- FePtNi3 (Imm2): GGA-PBEsol unit cell volume 116.2 Å³, number of atoms in the cell 10